CsRbLiInH6 (P3m1), -1.6% biaxial strain in the (0001) plane
functional: PET-MAD-S 1.6 (machine-learned potential)
strain-induced change in total energy: 1.228 meV/atom
mean in-plane normal stress in the tension-positive convention: -0.746 GPa

ScRu2GaC (Cmcm, orthorhombic)
functional: r²SCAN
magnitude of the Ru quadrupole coupling constant: 69.2 MHz
Ru NQR frequency ν_NQR (highest line): 19.8 MHz
electric field gradient V_zz at Ga: 7.99 ×10²¹ V/m²
EFG asymmetry parameter η at the Ga site: 0.99
magnitude of the Ga quadrupole coupling constant: 33.1 MHz
Ga NQR frequency ν_NQR (highest line): 19.0 MHz

Ca2Pt4CuP3 (P-4m2, tetragonal)
functional: r²SCAN
electric field gradient V_zz at Ca: -0.27 ×10²¹ V/m²
EFG asymmetry parameter η at the Ca site: 0.09
magnitude of the Ca quadrupole coupling constant: 0.266 MHz
Ca NQR frequency ν_NQR (highest line): 0.057 MHz
electric field gradient V_zz at Cu: 1.07 ×10²¹ V/m²
EFG asymmetry parameter η at the Cu site: 0.00

SnP2Se3S3 (R3, rhombohedral)
functional: r2SCAN+rVV10
energy above the convex hull: 8 meV/atom
cohesive energy: 3.39 eV per atom
ρ_calc: 3.87 g/cc
formation enthalpy with spin-orbit coupling: -0.294 eV per atom